Computed values

FLa₃N₄Si (Pnma) was studied in DFT (r2SCAN), where its Fröhlich coupling constant α for electrons equals 2.40, its polaron binding energy for electrons equals 140 meV, its polaron-renormalized electron effective mass equals 2.5 mₑ, its αh equals 2.80, its binding energy E_pol of a hole polaron equals 164 meV and its polaron mass for holes equals 3.7 mₑ. CrFO₄Y (C2/m) was studied in DFT (r2SCAN), where its Fröhlich coupling constant α for electrons equals 4.41, its polaron binding energy for electrons equals 262 meV, its polaron-renormalized electron effective mass equals 6.5 mₑ, its αh equals 8.81 and its mean LO phonon frequency ωLO equals 56 meV. SrCaPb (Pnma) was studied in DFT (r2SCAN), where its Fröhlich coupling constant α for electrons equals 0.505, its polaron binding energy for electrons equals 7.2 meV, its αh equals 0.584, its binding energy E_pol of a hole polaron equals 8.3 meV and its mean LO phonon frequency ωLO equals 14 meV. Ba₃GeO (Pnma) was studied in r2SCAN+rVV10 and r2SCAN, where its Fröhlich coupling constant α for electrons equals 0.699, its polaron binding energy for electrons equals 15 meV, its polaron-renormalized electron effective mass equals 0.43 mₑ, its αh equals 0.968, its binding energy E_pol of a hole polaron equals 21 meV and its mean LO phonon frequency ωLO equals 21 meV. BaCaSb₂Zn (Cmc2₁) was studied in r2SCAN+rVV10 and r2SCAN, where its Fröhlich coupling constant α for electrons equals 0.583, its polaron binding energy for electrons equals 11 meV, its polaron-renormalized electron effective mass equals 0.31 mₑ, its αh equals 0.683 and its binding energy E_pol of a hole polaron equals 13 meV. CaCd2P2 (P-3m1) was studied in DFT (r2SCAN), where its Fröhlich coupling constant α for electrons equals 0.394, its polaron binding energy for electrons equals 14 meV, its polaron-renormalized electron effective mass equals 0.16 mₑ, its αh equals 0.615, its binding energy E_pol of a hole polaron equals 22 meV and its polaron mass for holes equals 0.43 mₑ. Within DFT (r2SCAN), α-Hf₂O₉P₂ is found to have a Fröhlich coupling constant α for electrons of 3.98, a polaron binding energy for electrons of 320 meV, an αh of 6.67 and a mean LO phonon frequency ωLO of 76 meV. Cu₄Mo₅O₁₇ (P-1) was studied in DFT (r2SCAN), where its Fröhlich coupling constant α for electrons equals 1.80, its polaron binding energy for electrons equals 91 meV and its mean LO phonon frequency ωLO equals 50 meV. Sr2PbO4 (Pbam) was studied in DFT (r2SCAN), where its Fröhlich coupling constant α for electrons equals 1.64, its polaron binding energy for electrons equals 91 meV, its polaron-renormalized electron effective mass equals 0.54 mₑ, its αh equals 4.97, its binding energy E_pol of a hole polaron equals 292 meV and its mean LO phonon frequency ωLO equals 54 meV. HfO₂ (Pbcn) was studied in DFT (r2SCAN), where its Fröhlich coupling constant α for electrons equals 2.51, its polaron binding energy for electrons equals 208 meV, its polaron-renormalized electron effective mass equals 1.8 mₑ and its mean LO phonon frequency ωLO equals 80 meV. Within r2SCAN+rVV10 and r2SCAN, PbS (Cmcm) is found to have a Fröhlich coupling constant α for electrons of 1.27, a polaron binding energy for electrons of 34 meV, an αh of 1.02, a binding energy E_pol of a hole polaron of 25 meV, a polaron mass for holes of 0.29 mₑ and a mean LO phonon frequency ωLO of 25 meV. Within DFT (r2SCAN), Zn2TiON2 (Cmc21) is found to have a Fröhlich coupling constant α for electrons of 1.57, a polaron binding energy for electrons of 110 meV, a polaron-renormalized electron effective mass of 1.8 mₑ, an αh of 1.92, a binding energy E_pol of a hole polaron of 134 meV and a mean LO phonon frequency ωLO of 68 meV. Within DFT (r2SCAN), Cu₃SSe₃Ta (R3m) is found to have a Fröhlich coupling constant α for electrons of 0.137, a polaron binding energy for electrons of 4.9 meV, a polaron-renormalized electron effective mass of 1.1 mₑ, an αh of 0.107, a binding energy E_pol of a hole polaron of 3.8 meV and a polaron mass for holes of 0.73 mₑ. ZrTiO4 (I41/a) was studied in DFT (r2SCAN), where its Fröhlich coupling constant α for electrons equals 4.25, its polaron binding energy for electrons equals 337 meV, its αh equals 2.95, its binding energy E_pol of a hole polaron equals 231 meV, its polaron mass for holes equals 3.8 mₑ and its mean LO phonon frequency ωLO equals 75 meV. K3TaF8 (P63mc) was studied in DFT (r2SCAN), where its Fröhlich coupling constant α for electrons equals 34.3 and its mean LO phonon frequency ωLO equals 40 meV. Within r2SCAN+rVV10 and r2SCAN, Ca₂S₅Sb₂ (P2₁/c) is found to have a Fröhlich coupling constant α for electrons of 1.51, a polaron binding energy for electrons of 47 meV and a polaron-renormalized electron effective mass of 0.58 mₑ.